First-principles data

Co₅Zn [P6̄2m]
functional: r2SCAN meta-GGA
bulk modulus K: 198 GPa